Calculated properties

When TaB2(0001) (P6/mmm) deposited on CdS(10-10) (P6_3mc) is calculated with r2SCAN+rVV10 (remark: this method failed a lab check: work of separation), the work of separation (WoS) is 2.30 J/m^2. When FeO8Pt3 (P6_3mc, no. 186) is calculated with r2SCAN, the number of electrons in occupied 3d states per Fe atom is 5.8, the band center ε_3d − EF of occupied Fe states is -4.46 eV, the number of electrons in occupied 5d states per Pt atom is 7.5, the band center ε_5d − EF of occupied Pt states is -4.09 eV, the number of electrons in occupied 2p states per O atom is 4.8 and the band center ε_2p − EF of occupied O states is -4.04 eV. When B2CaRh2 (Fddd, no. 70) is calculated with HSE06 + SOC, the undoped electrical conductivity over relaxation time at 300 K is 99 ×10¹⁸ per Ω m s, the undoped electrical conductivity over relaxation time at 600 K is 100 ×10¹⁸ per Ω m s and the undoped electrical conductivity over relaxation time at 900 K is 110 ×10¹⁸ per Ω m s. When hcp metallic lead (initial structure: hcp) is calculated with PBEsol, the bulk elastic modulus is 48 GPa. Experiment gives it a bulk modulus of 46.63 GPa (hcp, high-pressure phase, extrapolated to zero pressure, diamond anvil XRD). We ran r2SCAN on ordered MgS0.5Se0.5 (R-3m, no. 166) (at a pressure of 10 GPa) and found that its mean atomic volume is 17 A^3/atom. We ran r2SCAN on HfCuSi (P4/nmm) and found that its Hf 5d PDOS at EF (states/eV/Hf atom) is 0.58, its Cu 3d PDOS at EF (states/eV/Cu atom) is 0.087 and its Si 3p PDOS at EF (states/eV/Si atom) is 0.13. When SrCu2O2(101) (I4_1/amd) with a BaTiF6(11-20) (R-3m) overlayer is calculated with r2SCAN+rVV10 with HSE06 band edges, the valence band lineup (BaTiF6 measured from SrCu2O2) is -5.16 eV and the conduction band lineup (BaTiF6 measured from SrCu2O2) is -1.62 eV. When CuGeNb (I4/mmm, no. 139) is calculated with r2SCAN, the abs(CQ) for Cu is 19.0 MHz, the highest zero-field quadrupole resonance frequency of the Cu nuclei is 9.51 MHz, the principal component of the electric field gradient at the germanium site is 2.72 ×10²¹ V/m², the quadrupole asymmetry parameter for germanium is 0.00, the abs(CQ) for Ge is 12.9 MHz and the highest zero-field quadrupole resonance frequency of the Ge nuclei is 2.15 MHz. When mobile electrons in GeO5SnSr (C2/c, no. 15) is calculated with r2SCAN + SOC, the maximum PF/τ at 300 K is 2.4 ×10¹⁰ W/(m K² s), the maximum PF/τ at 600 K is 6.8 ×10¹⁰ W/(m K² s) and the maximum PF/τ at 900 K is 12 ×10¹⁰ W/(m K² s). We ran r2SCAN+rVV10 on Ti5Te4(110) (I4/m) deposited on HfZrO4(001) (P-1) [baddeleyite (001)] and found that its shortest nearest-neighbor distance across the interface is 1.99 Å and its interfacial dipole shift is 0.00 eV. When O6Ra2UZr (Fm-3m, no. 225) is calculated with r2SCAN+U shifted to the HSE06 gap, the absorption coefficient at 589 nm from direct transitions is 0.00 per μm and the ideal PCE at 0.5 μm absorber thickness (direct transitions only) is 15.0 %. We ran N12 on YFe4Ni8 (C2/m) and found that its D(E) averaged from about 0.4 eV below to about 0.4 eV above EF is 1.137 states/eV per atom, its spin polarization P close to the Fermi level is -51.20 % and its largest single-site spin moment (m_max) is 2.383 Bohr magnetons. We ran r2SCAN on Sc3Ru3AsP2 (P-62m) and found that its ρλ along the worst axis is 75.5 ×10⁻¹⁶ Ω m². When Ca2InPt3Zn4 (P-4m2, no. 115) is calculated with r2SCAN, the rigidity modulus is 25.7 GPa, the modulus of elasticity is 70.6 GPa, the negative ratio of transverse to axial strain is 0.37, the ρ_calc is 9.05 g/cm^3, the bulk modulus B is 92.7 GPa and the universal anisotropic index is 0.40. When Ba3Cr2S6 (R-3c, no. 167) (temperature: 600 K) is calculated with r2SCAN, the size of cubic forces relative to harmonic forces in per cent for classical thermal motion is 26, the four-phonon share of heat-carrying phonon scattering in per cent is 9 and the off-diagonal contribution to lattice thermal conductivity in percent is 23. When CoNi2 (Cmcm, no. 63) is calculated with r2SCAN, the imaginary part of the dielectric constant due to interband transitions at 3 eV is 13 and the imaginary part of the dielectric constant due to interband transitions at 5 eV is 3.9.